{"formula": "MoFe", "sg": "Cmme", "xc": "DFT (PBEsol)", "remark": "another spin order may be lower", "net moment [μB/formula unit]": 2.10}